LDA gives uranium cobalt antimonide (UCoSb) (space group F-43m, #216) (remark: doubtful: the cell isn't fully relaxed) a cell volume of 233.8 Å³ and a number of formula units Z of 4.
GGA-PBEsol gives ordered Zn3Sb1.5As0.5 (space group R-3m, #166) a unit cell volume (hexagonal axes, 30 atoms) of 693.2 Å³ and a volume per atom of 23.11 Å³.